1. Ni3AlO6 (R3): r²SCAN (remark: the magnetic order is undecided) net moment 0.30 μB/atom
2. BiPbAsF2 (R3m): rev-vdW-DF2 net moment 0.00 μB/atom